Computed values

- SrZr(PO4)2 in P-1, #2, Zr interstitial (Zr_i), in the growth that favours it most: r2SCAN with HSE06 band edges defect formation energy at mid-gap 3.31 eV
- Ga3Al2P3S3 in Pmm2, #25, vacant S site (Va_S), site 1b at 0 0.5 0.22, in the growth that favours it most: r2SCAN with HSE06 band edges (remark: further charges may be stable) defect formation energy at mid-gap 1.19 eV
- Rb2Na3ReO6 in C2/m, #12, N at the O position (N_O), site 8j at 0.22 0.37 0.7, in the growth that favours it most: r2SCAN with HSE06 band edges defect formation energy at mid-gap 2.19 eV
- ZnAlPSe in R3m, #160, Al-on-Zn antisite (Al_Zn), in the growth that favours it most: r2SCAN with HSE06 band edges (remark: further charges may be stable) defect formation energy at mid-gap -0.02 eV
- CuAuGa2O4 in P-6m2, #187, Ga-on-Cu antisite (Ga_Cu), in the growth that favours it most: r2SCAN with HSE06 band edges (remark: further charges may be stable) defect formation energy at mid-gap 3.29 eV
- carbon in Fd-3m, #227, substitutional Sb (Sb_C), in the growth that favours it most: r2SCAN with HSE06 band edges (remark: further charges may be stable) defect formation energy at mid-gap 15.04 eV
- WMoSe4 in Cmm2, #35, Eu at the W position (Eu_W), in the growth that favours it most: r2SCAN+rVV10 with HSE06 band edges defect formation energy at mid-gap 3.72 eV
- H-LaBO3 in P21/m, Cl on O's site, site 2e at 0.83 0.25 0.88, in the growth that favours it most: r2SCAN with HSE06 band edges defect formation energy at mid-gap 2.01 eV